Computed values

r²SCAN predicts that cubic InTiPd2 (Fm-3m) has a net moment per formula unit of 0.00 μB. r²SCAN gives rhombohedral ZrScN2 (R-3m) a magnetic moment of 0.00 μB/formula unit. r²SCAN+rVV10 gives π-SnSe (P213) a total magnetic moment of 0.00 μB/formula unit. r²SCAN+U gives monoclinic Fe3OF5 (C2/m) a magnetic moment of 1.00 μB per formula unit. r²SCAN+rVV10 predicts that orthorhombic InMnLaTe3 (Cmcm) has a magnetic moment per formula unit of 0.00 μB. r²SCANh predicts that Ca8Ge15OsO40 (Pm) (remark: the magnetic order is undecided) has a total magnetic moment per formula unit of 2.00 μB. GGA-PBE predicts that RhCo2NiAl4 (P4/mmm) (remark: another spin order may be lower) has a magnetic moment of 0.86 μB/formula unit. r²SCAN gives tetragonal AgIrPr2 (P4/mmm) (remark: 4f moments left out) a total spin moment per formula unit of 0.00 μB. r²SCAN predicts that cubic InRhNiMn (F-43m) has a total spin moment of 5.0 μB per formula unit. WC predicts that rhombohedral MnK2GeF6 (R-3) (remark: other calculations of this phase find no net moment) has a net moment of 5.0 μB per formula unit. GGA-PBE predicts that orthorhombic Ir2SrB2 (Fddd) has a magnetic moment of 0.00 μB/formula unit. r²SCAN+rVV10 predicts that orthorhombic MnN2H4 (Ibam) has a magnetic moment per formula unit of 0.00 μB.